First-principles data

With r²SCAN, we obtain for La6RhCo2 intermetallic (space group P-31m, #162) a unit-cell parameter a of 7.119 Å, a cell length c of 6.714 Å, a D_calc of 5.940 g/cm3, a mean NN distance of 2.771 Å and a minimum nearest-neighbour distance of 2.761 Å.
Calculations on the titanium zirconium tin carbide TiZrSnC (space group P-6m2, #187) with HSE yield a calculated band gap of 0.00 eV.